Computed values

| formula | symmetry | system | functional | photoluminescence linewidth at room temperature for recombination of a conduction-band electron with the defect in charge state -1 [eV] |
|---|---|---|---|---|
| CsHoCdTe3 | Cmcm, orthorhombic | Cd vacancy (V_Cd) | r2SCAN+rVV10 with HSE06 band edges | 0.40 |